- NiRu2Rh2 (space group #15): DFT-r2SCAN E above hull 72 meV per atom, cohesive energy of the solid 5.56 eV atom⁻¹, DOS at EF 1.13 per eV per atom, unrenormalized Sommerfeld coefficient γ0 13.30 mJ/(mol K²), crystal density 11.86 g/cm³
- Ti4CuZn3 (space group #123): DFT-r2SCAN E above hull 20 meV per atom, cohesive energy of the solid 3.59 eV atom⁻¹, DOS at EF 0.55 per eV per atom, unrenormalized Sommerfeld coefficient γ0 10.32 mJ/(mol K²), crystal density 6.21 g/cm³
- ScC3Bi4 (space group #143): PET-MAD, harmonic, at constant volume, on a structure that the potential relaxed and DFT didn't MLIP harmonic CV(298 K) 148.8 J/(mol K)
- Y6SbP4 (space group #63): DFT-r2SCAN E above hull 0.0 meV per atom, cohesive energy of the solid 5.36 eV atom⁻¹, DOS at EF 0.36 per eV per atom, unrenormalized Sommerfeld coefficient γ0 9.2 mJ/(mol K²), crystal density 4.72 g/cm³, ΔHf (incl. SOC) -1.654 eV atom⁻¹
- Nb3Co8Ag (space group P3m1), at 12 GPa: PBEsol+DMFT electronic specific heat coefficient 59.63 mJ/(mol K²)
- Hf2Mn3Ga (space group #166): DFT-r2SCAN E above hull 14 meV per atom, cohesive energy of the solid 4.49 eV atom⁻¹, DOS at EF 0.74 per eV per atom, unrenormalized Sommerfeld coefficient γ0 10.50 mJ/(mol K²), crystal density 10.09 g/cm³, ΔHf (incl. SOC) -0.288 eV atom⁻¹
- CuAl2 (Cu → Co substitution at 2 of 8 Cu sites): DFT-r2SCAN volume change relative to the constituent elements -1.73 %, enthalpy of formation -0.2049 eV/atom, formation energy relative to competing phases 0.0472 eV/atom
- SrMnO(BO3) (space group Pnma): r2SCAN+U constant-volume heat capacity at 50 K 18.2 J/(mol K), constant-volume heat capacity at 100 K 51.1 J/(mol K), constant-volume heat capacity at 200 K 94.5 J/(mol K), constant-volume heat capacity at 298 K 119.7 J/(mol K), constant-volume heat capacity at 600 K 153.3 J/(mol K), constant-volume heat capacity at 1000 K 165.9 J/(mol K)
- Mn8FeGe7N16 (space group #81): r2SCAN, harmonic, at constant volume constant-volume heat capacity at 298 K (r2SCAN, harmonic approximation) 582 J/(mol K)
- Ti2Cu2Zn (space group #139): DFT-r2SCAN E above hull 49 meV per atom, cohesive energy of the solid 3.86 eV atom⁻¹, DOS at EF 0.39 per eV per atom, unrenormalized Sommerfeld coefficient γ0 4.60 mJ/(mol K²), crystal density 6.80 g/cm³
- NbO2 (space group P21/c): r2SCAN, quasi-harmonic to first order, at constant pressure, with the electrons' part, if any Cp(300 K) from r2SCAN 57.3 J/(mol K); vs experiment: NbO2 (I41/a): heat capacity = 57.5 J/(mol K) (298 K)
- Fe3Zn (space group #221): DFT-r2SCAN E above hull 25 meV per atom, cohesive energy of the solid 3.85 eV atom⁻¹, DOS at EF 0.67 per eV per atom, unrenormalized Sommerfeld coefficient γ0 6.32 mJ/(mol K²), crystal density 8.00 g/cm³